DFT results

DFT (PBEsol) run on BeHg3S4 [P-43m, No. 215] finished: formation enthalpy = -0.40 eV per atom